With DFT (r2SCAN), we obtain for tetragonal CrMoO6 (space group P4/n) (remark: doubtful: it relaxed to a cell whose proportions differ from the given one's by over 8%) a cell volume V of 211.5 Å³ and a number of atoms in the cell of 16. With DFT (r2SCAN), we obtain for triclinic MnFe4Ga (space group P-1) a cell volume V (12 atoms) of 150.1 Å³ and a volume per atom of 12.51 Å³. Calculations on orthorhombic NbSnO4 (space group Cmmm) with DFT-PBEsol yield a cell volume V (12 atoms) of 145.4 Å³. With DFT (r2SCAN), we obtain for tetragonal Cs3Cd4As4 (space group I4/mmm) a cell volume V of 683.3 Å³ and a number of formula units Z of 2. Calculations on CuRhSnSe4 (space group Imma) with DFT-PBEsol yield a cell volume V (Z = 4) of 596.5 Å³. With PET-OMAD-S (machine-learned potential), we obtain for AgTaO3 (space group P4/mbm) a cell volume V (Z = 2) of 120.3 Å³. Calculations on tetragonal Nb2MoAl (space group P42/mmc) with DFT (r2SCAN) yield a cell volume V of 132.7 Å³ and a number of formula units Z of 2. Calculations on tetragonal AlH2F (space group P4/mmm) with DFT (r2SCAN) yield a cell volume V (Z = 1) of 40.93 Å³. Calculations on skutterudite RhAs3 with r2SCAN, at 300 K with vibrations yield a cell volume V (Z = 8) of 618.6 Å³. Calculations on monoclinic Ba2CuF6 (space group C2/m) with r2SCAN+U yield a cell volume V of 261.9 Å³, a number of formula units Z of 2 and a volume per atom of 14.55 Å³. Calculations on tetragonal CdZnSeTe (space group I-4m2) with Stillinger-Weber (force field) yield a cell volume V (32 atoms) of 896.8 Å³. Calculations on hexagonal YMn6GaGe5 (space group P-6m2) with DFT (r2SCAN) yield a cell volume V of 199.2 Å³ and a number of atoms in the cell of 13. Calculations on trigonal Rb2Sr2Ca5 (space group P-3m1) with r2SCAN+rVV10 yield a cell volume V of 472.2 Å³ and a number of atoms in the cell of 9. Calculations on monoclinic Na2BiNbO6 (space group P21/c) with DFT (r2SCAN) yield a cell volume V of 244.8 Å³ and a number of formula units Z of 2. With r2SCAN+U, we obtain for monoclinic CuSiO3 (space group C2/c) a cell volume V of 206.0 Å³ and a number of formula units Z of 4. Calculations on orthorhombic Sc2GeSe (space group Pmmn) with SevenNet-l3i5 (machine-learned potential) yield a cell volume V of 166.5 Å³ and a number of formula units Z of 2. With r2SCAN+U, we obtain for triclinic MnVO3 (space group P-1) a cell volume V of 106.1 Å³ and a number of formula units Z of 2. Calculations on hexagonal MgS (space group P63mc) with DFT-PBE yield a cell volume V of 377.8 Å³ and a number of atoms in the cell of 16. With DFT-PBEsol, we obtain for tetragonal HfMoN (space group P4/nmm) a cell volume V of 77.46 Å³ and a number of atoms in the cell of 6. With DFT-PBEsol, we obtain for Al5P4As (space group I-4m2) a cell volume V (20 atoms) of 418.7 Å³. Calculations on NaInSi2O6 pyroxene with DFT-PBE yield a cell volume V (40 atoms) of 484.4 Å³. Calculations on rhombohedral SrBi2Te4 (space group R-3m) with r2SCANh yield a cell volume V (hexagonal axes) of 772.0 Å³ and a number of formula units Z of 3. With PW91, we obtain for cubic Na3AuO (space group Pm-3m) a cell volume V (Z = 1) of 98.24 Å³. Calculations on rokühnite (H4FeO2Cl2) with PBEsol+U (remark: doubtful: it relaxed to a cell whose proportions differ from the given one's by over 8%) yield a cell volume V of 207.7 Å³ and a number of atoms in the cell of 18.